First-principles data

| Compound | Space group | Method | Unit cell volume (9 atoms) [Å³] | Volume per atom [Å³] |
|---|---|---|---|---|
| Fe₇Co₂ | P3̄m1, trigonal | r2SCAN meta-GGA | 103.1 | 11.46 |